We ran HSE on Pb2HgS2Cl2 (C2/m) and found that its computed bandgap is 3.1 eV.
When BaVN2 (Cmce, #64) is calculated with r²SCAN (remark: without LO-TO splitting), the highest-frequency Γ mode without LO–TO splitting is 840 1/cm.